Computed values

When Ba5Dy8Zn4O21 (space group I4/m) is calculated with r²SCAN, the rms atomic displacement of barium per Cartesian direction at 0 K is 0.037 Å, the rms atomic displacement of dysprosium per Cartesian direction at 0 K is 0.029 Å, the rms atomic displacement of zinc per Cartesian direction at 0 K is 0.040 Å and the rms atomic displacement of oxygen per Cartesian direction at 0 K is 0.058 Å.
We ran r2SCAN+U on AgNiF6 (space group R-3) and found that its rms atomic displacement of silver per Cartesian direction at 0 K is 0.036 Å, its rms atomic displacement of nickel per Cartesian direction at 0 K is 0.039 Å and its rms atomic displacement of fluorine per Cartesian direction at 0 K is 0.065 Å.
We ran r²SCAN on AgSr₃F₇ (space group No. 63) and found that its rms atomic displacement of silver per Cartesian direction at 0 K is 0.055 Å, its rms atomic displacement of strontium per Cartesian direction at 0 K is 0.042 Å and its rms atomic displacement of fluorine per Cartesian direction at 0 K is 0.068 Å.
We ran r²SCAN on CoPd2Te2 (space group Ibam) and found that its rms atomic displacement of cobalt per Cartesian direction at 0 K is 0.040 Å, its rms atomic displacement of palladium per Cartesian direction at 0 K is 0.042 Å and its rms atomic displacement of tellurium per Cartesian direction at 0 K is 0.035 Å.
We ran r²SCAN on Y₂OC₂N₄ (space group No. 15) and found that its rms atomic displacement of yttrium per Cartesian direction at 0 K is 0.036 Å, its rms atomic displacement of carbon per Cartesian direction at 0 K is 0.055 Å, its rms atomic displacement of oxygen per Cartesian direction at 0 K is 0.054 Å and its rms atomic displacement of nitrogen per Cartesian direction at 0 K is 0.060 Å.
When InScTe₃ (space group No. 36) is calculated with r2SCAN+rVV10, the rms atomic displacement of scandium per Cartesian direction at 0 K is 0.052 Å, the rms atomic displacement of indium per Cartesian direction at 0 K is 0.045 Å and the rms atomic displacement of tellurium per Cartesian direction at 0 K is 0.042 Å.
We ran r²SCAN on HfYSbO₆ (space group No. 163) and found that its rms atomic displacement of yttrium per Cartesian direction at 0 K is 0.036 Å, its rms atomic displacement of hafnium per Cartesian direction at 0 K is 0.029 Å, its rms atomic displacement of antimony per Cartesian direction at 0 K is 0.029 Å and its rms atomic displacement of oxygen per Cartesian direction at 0 K is 0.054 Å.
We ran r²SCAN on Cr₃TlS₅ (space group No. 12) and found that its rms atomic displacement of thallium per Cartesian direction at 0 K is 0.050 Å, its rms atomic displacement of chromium per Cartesian direction at 0 K is 0.042 Å and its rms atomic displacement of sulfur per Cartesian direction at 0 K is 0.048 Å.
We ran r²SCAN on Cu₂Y (space group No. 74) and found that its rms atomic displacement of yttrium per Cartesian direction at 0 K is 0.043 Å and its rms atomic displacement of copper per Cartesian direction at 0 K is 0.048 Å.
We ran r2SCAN+U on GaInCoO₄ (space group No. 74) and found that its rms atomic displacement of cobalt per Cartesian direction at 0 K is 0.040 Å, its rms atomic displacement of indium per Cartesian direction at 0 K is 0.032 Å, its rms atomic displacement of gallium per Cartesian direction at 0 K is 0.036 Å and its rms atomic displacement of oxygen per Cartesian direction at 0 K is 0.053 Å.
We ran r2SCAN+rVV10 on ZrGa₂I₆ (space group No. 148) and found that its rms atomic displacement of gallium per Cartesian direction at 0 K is 0.062 Å, its rms atomic displacement of zirconium per Cartesian direction at 0 K is 0.043 Å and its rms atomic displacement of iodine per Cartesian direction at 0 K is 0.048 Å.
We ran r2SCAN+U on CaV(BO3)2 (space group P-1) and found that its rms atomic displacement of calcium per Cartesian direction at 0 K is 0.049 Å, its rms atomic displacement of vanadium per Cartesian direction at 0 K is 0.038 Å, its rms atomic displacement of boron per Cartesian direction at 0 K is 0.052 Å and its rms atomic displacement of oxygen per Cartesian direction at 0 K is 0.056 Å.
When SnNiSc (space group No. 62) is calculated with r²SCAN, the rms atomic displacement of scandium per Cartesian direction at 0 K is 0.049 Å, the rms atomic displacement of nickel per Cartesian direction at 0 K is 0.047 Å and the rms atomic displacement of tin per Cartesian direction at 0 K is 0.037 Å.
We ran r²SCAN on TaAl₃Sr₃Si₂O₁₄ (space group No. 150) and found that its rms atomic displacement of strontium per Cartesian direction at 0 K is 0.040 Å, its rms atomic displacement of aluminum per Cartesian direction at 0 K is 0.044 Å, its rms atomic displacement of tantalum per Cartesian direction at 0 K is 0.028 Å, its rms atomic displacement of silicon per Cartesian direction at 0 K is 0.041 Å and its rms atomic displacement of oxygen per Cartesian direction at 0 K is 0.057 Å.
We ran r2SCAN+U on TiMnSr₂O₆ (space group No. 123) and found that its rms atomic displacement of strontium per Cartesian direction at 0 K is 0.039 Å, its rms atomic displacement of manganese per Cartesian direction at 0 K is 0.034 Å, its rms atomic displacement of titanium per Cartesian direction at 0 K is 0.037 Å and its rms atomic displacement of oxygen per Cartesian direction at 0 K is 0.058 Å.
We ran r²SCAN on ScGe (space group Cmcm) and found that its rms atomic displacement of scandium per Cartesian direction at 0 K is 0.044 Å and its rms atomic displacement of germanium per Cartesian direction at 0 K is 0.040 Å.